Compound; Symmetry; Theory; E_above_hull [meV/atom]; Crystal binding energy relative to isolated atoms [eV per atom]; Electronic DOS g(E_F) [per eV per atom]; Sommerfeld parameter γ from the bare DOS at E_F [mJ/(mol K²)]; Mass density [g/cm3]
trigonal Gd2NBr2; P-3m1, no. 164; r²SCAN+rVV10; 0.0; 5.21; 0.23; 2.70; 7.04